Ag2InAsS4 (P1) by DFT (r2SCAN) => 44 component of the elastic stiffness tensor in Voigt notation 18.9 GPa, 55 component of the elastic stiffness tensor in Voigt notation 14.9 GPa, 66 component of the elastic stiffness tensor in Voigt notation 14.5 GPa, 14 component of the elastic stiffness tensor in Voigt notation -1.8 GPa, 15 component of the elastic stiffness tensor in Voigt notation -0.3 GPa, 16 component of the elastic stiffness tensor in Voigt notation 3.2 GPa
alpha-GaTe by r²SCAN+rVV10 => 46 component of the elastic stiffness tensor in Voigt notation 9.0 GPa